Calculated properties

* LuO(OH)·H2O (P21), element: O: r²SCAN, with a core hole average O 1s core-electron binding energy (CEBE) in the core-hole approach 529.71 eV, range of O 1s core-level binding energies across sites 2.73 eV
* Mo2CuK3O8 (C2/c, no. 15), element: O: r²SCAN, with a core hole average O 1s core-electron binding energy (CEBE) in the core-hole approach 530.19 eV, range of O 1s core-level binding energies across sites 0.70 eV
* hafnium oxysulfate (Cmcm, no. 63), element: O: r²SCAN, with a core hole average O 1s core-electron binding energy (CEBE) in the core-hole approach 530.33 eV, range of O 1s core-level binding energies across sites 2.74 eV
* thallium metavanadate (Pbcm, no. 57), element: O: r²SCAN, with a core hole average O 1s core-electron binding energy (CEBE) in the core-hole approach 528.07 eV, range of O 1s core-level binding energies across sites 0.69 eV